Computed values

Q: What does r²SCAN give for interstitial He in Ba2LaO3 (space group Immm)?
A: The binding energy of one added He atom is -1.19 eV, the volume that one added He atom takes up is 7.0 Å³ and the change of the cell's net moment with one He atom added is 0.00 μB.